Calculated properties

Formula & Symmetry & Case & Functional & Remark & Effective mass of electrons [m₀] & experimental value \\
\hline
monoclinic Cd$_3$HgZn$_2$Te$_3$Se$_3$ & Cm & - & PBEsol & doubtful: the gap is so narrow that the bands may be inverted & 0.04 & - \\
orthorhombic FeTaO$_4$ & F222 & - & r²SCAN+rVV10 & doubtful & 0.83 & - \\
rhombohedral Ag$_6$MgF$_8$ & R-3 & - & r2SCAN & - & 0.52 & - \\
trigonal SiC & P3m1 & - & LDA & - & 0.35 & SiC (α, P63mc): electron mass 0.6 m_e (averaged effective mass) \\
Cs2AlH5 & P4/mmm & - & PBEsol+D3(BJ) & - & 0.46 & - \\
monoclinic Cs$_2$KPaS$_4$ & P2/m & - & r²SCAN+rVV10 & - & 6.80 & - \\
Rb3NdTb2Se6 & C2/m & - & r²SCAN+rVV10 & - & 0.52 & - \\
trigonal In$_2$GaN$_3$ & P-3m1 & - & GLLB-SC & - & 0.11 & - \\
orthorhombic BaH$_2$Br$_4$ & Fdd2 & - & r²SCAN+rVV10 & - & 1.90 & - \\
monoclinic Y$_2$GaAlN$_4$ & C2/m & -0.5% uniaxial strain along [010] & r2SCAN & doubtful & 0.38 & - \\
tetragonal SrAlCmO$_4$ & I4mm & - & r2SCAN & - & 0.98 & - \\
tetragonal BiAlCrO$_6$ & P4$_2$nm & - & r2SCAN & - & 5.20 & - \\